Calculated properties

Compound, Symmetry, Theory, Remark, Result
Be1 Cs2 O4 Si1, Cmc21, r2SCAN+rVV10, -, conventional cell volume (Z = 4) 524.5 Å³
TaNb2CN2, Immm, PBEsol, -, conventional cell volume 128.2 Å³; number of atoms in the cell 12
CmHf2Ta2C5, C2/m, r2SCAN, -, conventional cell volume (20 atoms) 251.0 Å³
B2 RhAl, Pm-3m, LDA, -, conventional cell volume 25.68 Å³; number of atoms in the cell 2; volume per atom 12.84 Å³
KSe, Cmce, LDA, doubtful: it relaxed to a cell whose proportions differ from the given one's by over 8%, conventional cell volume 474.4 Å³; number of atoms in the cell 16; volume per atom 29.65 Å³
NaLi2BN2, I4/mmm, HSE06, -, conventional cell volume 124.9 Å³; number of formula units Z 2
barium titanium iridium silicide BaTiIr6Si4, P6/mmm, MACE-MPA-0 (machine-learned potential), -, conventional cell volume (Z = 1) 198.4 Å³
NbRu5, Cmmm, PBEsol, -, conventional cell volume 168.3 Å³; number of atoms in the cell 12
GeSiO4, C2, SevenNet-l3i5 (machine-learned potential), -, conventional cell volume (24 atoms) 392.7 Å³; volume per atom 16.36 Å³
aluminum sulfide AlS, R3m, r2SCAN+rVV10, -, conventional cell volume (hexagonal axes) 261.0 Å³; number of formula units Z 6
Pb1 Se1 Te1 Zn1, P3m1, revTPSS, -, conventional cell volume 127.8 Å³; number of formula units Z 1
intermetallic NbVTa2, Fm-3m, rev-vdW-DF2, -, conventional cell volume (16 atoms) 269.5 Å³